Calculated properties

Task: estimate the MACE-MPA-0 (machine-learned potential) result for AgSn2 (Fm-3m).
Answer: volume of the unit cell (12 atoms) 318.3 Å³

Q: What does DFT-r2SCAN give for NbMo2Re (Immm)?
A: The volume of the unit cell is 127.5 Å³ and the number of atoms in the cell is 8.

Task: estimate the PET-OMAD-S+D3(BJ) (machine-learned potential) result for Au2CdSiSe2Te2 (C2).
Answer: volume of the unit cell 395.4 Å³ and number of atoms in the cell 16

Q: What does DFT-r2SCAN give for ZrNbN (P4/nmm)?
A: The volume of the unit cell (Z = 2) is 86.74 Å³ and the volume per atom is 14.46 Å³.

Task: estimate the DFT-r2SCAN result for Mg3Lu4Ga (P4/mmm).
Answer: volume of the unit cell 194.7 Å³ and number of atoms in the cell 8

Task: estimate the DFT-r2SCAN result for Pd2InP (Pmn21).
Answer: volume of the unit cell (8 atoms) 135.0 Å³

Task: estimate the r²SCAN+rVV10 result for C15H15F3O (P21).
Answer: volume of the unit cell (Z = 2) 623.6 Å³

Task: estimate the DFT-PBEsol result for Zr2AlN (R-3m).
Answer: volume of the unit cell (hexagonal axes, Z = 3) 193.3 Å³

Q: What does r²SCAN+rVV10 give for Rb2Ba3I8 (C2/m)?
A: The volume of the unit cell (Z = 2) is 1454 Å³ and the volume per atom is 55.91 Å³.

Task: estimate the DFT-r2SCAN result for TiVB2 (Pm).
Answer: volume of the unit cell 39.04 Å³, number of formula units Z 1 and volume per atom 9.760 Å³

Q: What does DFT-r2SCAN give for V4Re (I4/m)?
A: The volume of the unit cell is 134.4 Å³, the number of atoms in the cell is 10 and the volume per atom is 13.44 Å³.

Task: estimate the DFT-r2SCAN result for Tl2TeI6 (P21/c).
Answer: volume of the unit cell (18 atoms) 763.7 Å³ and volume per atom 42.43 Å³

Task: estimate the DFT-PBEsol result for ZrNi2Cu3 (Cmmm).
Answer: volume of the unit cell 154.9 Å³, number of formula units Z 2 and volume per atom 12.91 Å³

Task: estimate the DFT-PBEsol result for MgSc2Zn (Fm-3m).
Answer: volume of the unit cell 319.6 Å³, number of formula units Z 4 and volume per atom 19.97 Å³

Q: What does r²SCAN+U give for BaPuO2 (R-3m)?
A: The volume of the unit cell (hexagonal axes) is 216.4 Å³, the number of atoms in the cell is 12 and the volume per atom is 18.03 Å³.

Task: estimate the DFT-PBEsol result for Cd3ZnS4 (P-43m).
Answer: volume of the unit cell (8 atoms) 186.3 Å³

Q: What does DFT-PBE give for Sn4Ge3C (P-43m)?
A: The volume of the unit cell is 208.9 Å³ and the number of atoms in the cell is 8.

Task: estimate the r²SCAN+rVV10 result for Sc3Se4 (C2/m).
Answer: volume of the unit cell 316.0 Å³ and number of atoms in the cell 14

Task: estimate the r²SCAN+rVV10 result for CaIr2Si2 (I4/mmm).
Answer: volume of the unit cell 165.2 Å³, number of atoms in the cell 10 and volume per atom 16.52 Å³

Q: What does DFT-r2SCAN give for Pd13Sn9 (P3121)?
A: The volume of the unit cell (66 atoms) is 1167 Å³.

Q: What does r²SCAN+rVV10 give for IrICl2 (Cmcm)?
A: The volume of the unit cell is 401.0 Å³ and the number of formula units Z is 4.

Task: estimate the SevenNet-l3i5 (machine-learned potential) result for HfZrO4 (hafnium zirconate) (P21/c).
Answer: volume of the unit cell 156.3 Å³, number of atoms in the cell 12 and volume per atom 13.03 Å³

Q: What does PET-MAD-S 1.6 (machine-learned potential) give for YScInN3 (C2/m)?
A: The volume of the unit cell is 309.3 Å³ and the number of atoms in the cell is 24.

Q: What does DFT-r2SCAN give for Ir8SiAs23 (Pm)?
A: The volume of the unit cell is 614.7 Å³ and the number of atoms in the cell is 32.